With r2SCAN+rVV10, we obtain for orthorhombic C7H6Cl2OS (space group P2_12_12_1, orthorhombic) a volume per atom of 12.3 Å3/atom.
With r2SCAN with spin–orbit coupling, we obtain for monoclinic Sr6Bi3P (space group P2_1/c, monoclinic) a valence-band spin splitting of 0.00 meV, a valence-band spin-splitting strength αv of 0.00 eV Å, a conduction-electron spin splitting of 0.00 meV and a spin-splitting coefficient αCB of 0.00 eV Å.
Calculations on Na2ZnGeSe4 (space group I-4) with r2SCAN+rVV10 yield a me* (∥ ab) of 0.28 mₑ and a conduction-band effective mass along c of 0.30 mₑ.
Calculations on monoclinic La3RhAu2 (space group C2/m, monoclinic) with r2SCAN meta-GGA yield an EFG Vzz (Rh) of -2.22 ×10²¹ V/m² and a Rh quadrupolar asymmetry parameter ηQ of 0.29.